DFT results

Task: estimate the r²SCAN result for orthorhombic La1 Mg2 Mn1 N4 in Pmn2$_1$ (remark: without LO-TO splitting).
Answer: ω$_{max}$(Γ) 783 cm^-1

Task: estimate the r²SCAN+rVV10 result for rhombohedral LaCuO$_2$(01$\bar{1}$2)/monoclinic NdCuS$_2$(110).
Answer: work of separation per unit area 1.08 J/m^2, shortest interatomic distance across the interface 2.33 Å and interfacial dipole -0.63 eV

Q: What does r²SCAN + spin-orbit coupling give for triclinic Cr1 N3 Sr2 in P$\bar{1}$ (remark: The undoped crystal's own electrons and holes change the coefficient by 10 μV/K or more up to 10¹⁸ per cm³ at 600 K and up to 10¹⁹ at 900 K, and the second set's often at heavier doping and lower temperature too. Those values, of which some even have their sign reversed, hang on the gap, and on giving electrons and holes the same relaxation time. r2SCAN usually makes a gap too narrow. HSE06 gives these bands a gap of 1.94 eV)?
A: The conductivity-to-relaxation-time ratio (undoped, most conductive direction, 600 K) is 0.0033 ×10¹⁸ per Ω m s, the conductivity-to-relaxation-time ratio (undoped, most conductive direction, 900 K) is 0.098 ×10¹⁸ per Ω m s, the σ$_2$/τ (undoped, 600 K) is 0.0015 ×10¹⁸ per Ω m s, the σ$_2$/τ (undoped, 900 K) is 0.043 ×10¹⁸ per Ω m s, the relaxation-time-normalized conductivity at 600 K (undoped, third-highest principal value) is 0.00086 ×10¹⁸ per Ω m s and the relaxation-time-normalized conductivity at 900 K (undoped, third-highest principal value) is 0.026 ×10¹⁸ per Ω m s.

Task: estimate the TM result for orthorhombic Ir3 Ni5 in Cmmm.
Answer: density of electronic states g(E) within roughly 0.2 eV on either side of the Fermi level 1.389 states/eV per atom